Calculated properties

When cubic FeTiBa$_2$O$_6$ in Fm-3m is calculated with r2SCAN, the formation energy is -2.76 eV/atom.

When trigonal RbFeS$_2$O$_8$ in P-3 is calculated with r2SCAN+U, the energy above hull is 0.0 meV/atom and the density is 3.24 g/cm³.

When Cr$_{\mathrm{Sn}}$ in orthorhombic SnBeAsP in I2$_1$2$_1$2$_1$ is calculated with r2SCAN with HSE06 band edges (remark: further charges may be stable), the unpaired electrons (charge 0) is 2 and the unpaired electrons (charge -1) is 3.

When monoclinic CePbLi$_2$Se$_4$ in P2/m is calculated with r2SCAN, the electrons per atom (filled shells, Pb 6s) is 1.9, the band centre from the valence band top (filled shells, Pb 6s) is -6.86 eV, the electrons per atom (filled shells, Pb 6p) is 1.6, the electrons per atom (filled shells, Ce 5d) is 2.1, the electrons per atom (filled shells, Ce 4f) is 1.0 and the band centre from the valence band top (filled shells, Ce 4f) is -1.24 eV.

When La3AuIn3Ge2 in P-62m is calculated with r2SCAN, the wavelength (dip in reflectance) is 520 nm and the reflectance (dip in reflectance) is 52 %.

We ran r2SCAN on orthorhombic Ga$_4$PdNiMg$_2$ in Amm2 and found that its quadrupole coupling size (Pd) is 51.0 MHz and its highest NQR line (Pd) is 15.2 MHz.

We ran r2SCAN on monoclinic CdAg$_4$Si$_2$S$_7$ in Cc and found that its r2SCAN gap without the coupling is 1.71 eV.

When hexagonal Li$_4$O in P6/mmm is calculated with r2SCAN, the net magnetic moment is 0.00 μB/atom.

When Si$_{21}$Sb$_{17}$Te$_{62}$ glass (at.%) is calculated with r2SCAN with HSE06's shift (remark: a learned potential made the glass), the refractive index at 1550 nm is 3.529.

When W$_{\mathrm{Se}}$ in 3R-WSe$_2$ (site 3a at 0 0 0.42) is calculated with r2SCAN+rVV10 with HSE06 band edges, the transition level above valence band (+2/+1) is 0.14 eV, the transition level below conduction band (+2/+1) is 1.41 eV, the transition level above valence band (+1/0) is 0.65 eV, the transition level below conduction band (+1/0) is 0.89 eV, the transition level above valence band (0/-1) is 1.03 eV and the transition level below conduction band (0/-1) is 0.51 eV.

When monoclinic V$_2$Nb$_4$Si$_3$C$_3$ in C2/c is calculated with r2SCAN, the net magnetic moment is 0.00 μB/atom.

When TaNbAl2 in P4/mmm is calculated with r2SCAN, the colour CIELAB (L*) is 80, the colour CIELAB (a*) is -1, the colour CIELAB (b*) is 10 and the colour CIELAB (C*) is 10.

We ran r2SCAN+U on CaFeTaO5 in C2/c and found that its energy above hull is 47 meV/atom, its density is 5.60 g/cm³ and its formation energy with spin-orbit coupling is -2.836 eV/atom.

When tetragonal Nb$_5$Ge$_3$ is calculated with BEEF-vdW, the net magnetic moment is 0.00 μB/atom.

When the 193Ir Mössbauer spectrum of Ir6Ga3Sn2B2 in P-62m is calculated with r2SCAN, the isomer shift against Ir metal (Ir) is -0.30 mm/s.

We ran r2SCAN on NbNi12Si3 in P4/mmm and found that its computed band gap is 0.00 eV.

We ran PET-OMAD-S (machine-learned potential) on CoSi2 in I4/mcm (at 1.5 GPa) (remark: without LO-TO splitting) and found that its highest zone-center phonon frequency is 430 cm-1.

When NbF4 in I4/mmm (at 300 K) is calculated with r2SCAN+rVV10, the lattice thermal conductivity within one 100 nm grain (a) is 5.2 W/(m K), the lattice thermal conductivity within one 100 nm grain (b) is 5.2 W/(m K) and the lattice thermal conductivity within one 100 nm grain (c) is 1.6 W/(m K).

We ran r2SCAN+rVV10 on monoclinic UOIBr in Pc and found that its quadrupole coupling size (I) is 240 MHz, its highest NQR line (I) is 71.0 MHz, its field gradient Vzz (Br) is 7.93 ×10²¹ V/m², its field gradient's asymmetry (Br) is 0.27, its quadrupole coupling size (Br) is 59.2 MHz and its highest NQR line (Br) is 30.0 MHz.

When the (001) surface plane of tetragonal Sc$_2$CsOTe$_2$ in P4/mmm is calculated with PBEsol, the surface energy is 0.24 J/m2.

We ran r2SCAN on tetragonal ZnNbTi$_2$N in P4/mmm and found that its field gradient Vzz (Ti) is -9.26 ×10²¹ V/m², its field gradient's asymmetry (Ti) is 0.51, its quadrupole coupling size (Ti) is 55.3 MHz, its highest NQR line (Ti) is 11.5 MHz, its field gradient Vzz (Nb) is -12.5 ×10²¹ V/m² and its field gradient's asymmetry (Nb) is 0.00.

We ran r2SCAN on tetragonal Cu$_4$RhNi$_4$ in I4/mmm and found that its elastic constant (C11) is 330 GPa, its elastic constant (C12) is 82.6 GPa, its elastic constant (C13) is 159 GPa, its elastic constant (C33) is 244 GPa, its elastic constant (C44) is 103 GPa and its elastic constant (C66) is 31.3 GPa.

When monoclinic ordered CuIn$_{0.5}$Ga$_{0.5}$TeSe in C2 is calculated with r2SCAN+rVV10, the mean on site force constant (Cu) is 64 N/m, the mean on site force constant (In) is 128 N/m, the mean on site force constant (Ga) is 131 N/m, the mean on site force constant (Te) is 138 N/m and the mean on site force constant (Se) is 126 N/m.

We ran r2SCAN on orthorhombic ReEuO$_4$ in Cmcm and found that its nearest neighbours (Re–O) is 1.88 Å and its nearest neighbours (Eu–O) is 2.40 Å.

We ran r2SCAN shifted to the HSE06 gap on monoclinic AuAgNa$_4$As$_2$ in C2/m and found that its refractive index at 589 nm (perpendicular to the ab plane) is 2.27, its refractive index at 589 nm (along b) is 3.08 and its refractive index at 589 nm (along a) is 4.25.

We ran SevenNet-0 (machine-learned potential) on monoclinic Fe$_2$RuOsP$_4$ in Pm (remark: doubtful: it relaxed to a cell whose proportions differ from the given one's by over 8%) and found that its bulk modulus is 203 GPa.

When YNiRu2B in P4/mmm is calculated with r2SCAN, the shear modulus is 98.2 GPa, the Young's modulus is 251 GPa, the Poisson ratio is 0.28, the density is 8.62 g/cm³, the hydrostatic bulk modulus is 189 GPa and the universal anisotropy index is 0.33.

When Pr3Ge2Br in P-3m1 is calculated with r2SCAN+rVV10, the shear modulus is 28 GPa and the Young's modulus is 70 GPa.

When TaMoSi in P-62m is calculated with r2SCAN, the resistivity times mean free path along worst axis is 44.4 ×10⁻¹⁶ Ω m².

We ran r2SCAN+rVV10 on (In$_2$O$_3$)$_{0.66}$(Al$_2$O$_3$)$_{0.34}$ glass (remark: a learned potential made the glass; this method failed its lab check; its conductivities tend to be low) and found that its Allen-Feldman thermal conductivity (100 K) is 0.406 W/(m K), its Allen-Feldman thermal conductivity (150 K) is 0.548 W/(m K), its Allen-Feldman thermal conductivity (200 K) is 0.650 W/(m K), its Allen-Feldman thermal conductivity (250 K) is 0.723 W/(m K), its Allen-Feldman thermal conductivity (400 K) is 0.839 W/(m K) and its Allen-Feldman thermal conductivity (500 K) is 0.875 W/(m K).

When Mn3(BO3)2 in Pnnm is calculated with r2SCAN+U, the mean electron effective mass is 0.48 m_e.

We ran r2SCAN+rVV10 on RbLiSb2Cl8 in P-1 and found that its nearest neighbours (Li–Cl) is 2.42 Å, its nearest neighbours (Sb–Cl) is 2.42 Å and its nearest neighbours (Rb–Cl) is 3.16 Å.